Simulation summary

Task: estimate the rev-vdW-DF2 result for monoclinic PtSn$_2$TiTe$_8$ [Cm].
Answer: unit-cell volume 692.3 Å³, number of atoms in the cell 24 and volume per atom 28.84 Å³

Q: What does GGA-PBE give for tetragonal Al$_2$Ir [P4/mmm]?
A: The unit-cell volume is 51.85 Å³ and the number of formula units Z is 1.